When Si₆N₇ [P6/m, #175] is calculated with r2SCAN meta-GGA, the net moment per formula unit is 0.00 μB.
We ran HSE06 hybrid DFT on zincblende MgS and found that its net moment per formula unit is 0.00 μB.